Formula	Symmetry	Case	Method	Remark	Result	measured
AuC3NH5Cl	P21/m	-	r²SCAN+rVV10	-	calculated smallest direct gap 3.82 eV; calculated electronic band gap Eg with SOC included 3.46 eV	-
yttrium tungsten boride (YWB₄)	Pbam	-	HSE06 hybrid DFT	-	calculated smallest direct gap 0.55 eV	-
cesium thallium protactinium bromide (CsTlPaBr₆)	P3̄1c	-	HSE06 hybrid DFT	-	calculated smallest direct gap 3.19 eV	-
WBO₄	I4₁/amd	-	r²SCAN+U	-	calculated smallest direct gap 2.33 eV	-
cesium terbium holmium sulfide (Cs₂TbHoS₄)	P3̄m1	-	HSE06 hybrid DFT	4f levels left out	calculated smallest direct gap 3.72 eV	-
barium manganese fluoride	Cmc2₁	-	r²SCANh	-	calculated smallest direct gap 4.65 eV	-
Fr2MgH4	I4/mmm	-	HSE06 hybrid DFT	-	calculated smallest direct gap 3.88 eV; calculated electronic band gap Eg with SOC included 3.64 eV; calculated minimum direct band gap with spin-orbit coupling 3.85 eV	-
sodium iron oxide (Na₃Fe₅O₉)	C2/c	-	HSE06 hybrid DFT	-	calculated smallest direct gap 3.65 eV	-
cesium silver nickel chloride (Cs₂AgNiCl₆)	I4/mmm	-	HSE06 hybrid DFT	-	calculated smallest direct gap 0.80 eV	-
monoclinic tungsten(VI) oxide	P2₁/c	at the r²SCAN equilibrium geometry	evGW0	-	calculated smallest direct gap 3.31 eV	smallest direct gap = 3.5 eV (direct optical gap, photoelectrochemical)
Pb5PoS4	Immm	-	HSE06 hybrid DFT	-	calculated smallest direct gap 0.22 eV; calculated electronic band gap Eg with SOC included 0.00 eV	-
Ba2NiTe3O12	R-3m	-	HSE06 hybrid DFT	-	calculated smallest direct gap 2.85 eV; calculated electronic band gap Eg with SOC included 2.85 eV	-
Rb2NaInP2	Ibam	-	HSE06 hybrid DFT	-	calculated smallest direct gap 1.86 eV; calculated electronic band gap Eg with SOC included 1.79 eV	-
1T-titanium disulfide	-	-	revPBE	it relaxed far from the starting structure	calculated smallest direct gap 0.47 eV	-
cesium plutonium fluoride (CsPu₂F₈)	C2/m	-	HSE06 hybrid DFT	-	calculated smallest direct gap 0.38 eV	-
K2Si4O9	P63/m	-	r2SCAN meta-GGA	-	calculated smallest direct gap 5.89 eV	-
Sm₃O₇P	C2/m	-	HSE06 hybrid DFT	4f levels left out	calculated smallest direct gap 5.80 eV	-
SrSeO4	Cmce	-	r2SCAN meta-GGA	-	calculated smallest direct gap 4.81 eV	-
silicon monoselenide	R3m	-	HSE06 hybrid DFT	-	calculated smallest direct gap 0.28 eV; calculated electronic band gap Eg with SOC included 0.09 eV	-
calcium nickel iridium oxide (Ca₂NiIrO₆)	P2₁/c	-	HSE06 hybrid DFT	-	calculated smallest direct gap 1.86 eV	-
lead selenide (Pb₂Se₁₁)	P1	-	HSE06 hybrid DFT	-	calculated smallest direct gap 1.51 eV; calculated electronic band gap Eg with SOC included 1.16 eV	-
Al₃NpB₄O₁₂	C2	-	HSE06 hybrid DFT	-	calculated smallest direct gap 3.88 eV	-
body-centered tetragonal zinc oxide	-	-	HSE06 hybrid DFT	-	calculated smallest direct gap 2.56 eV	ZnO (P63mc): band gap = 3.37 eV (300 K)
lithium magnesium neptunium sulfide (Li₃Mg₂NpS₆)	C2/m	-	HSE06 hybrid DFT	-	calculated smallest direct gap 2.10 eV	-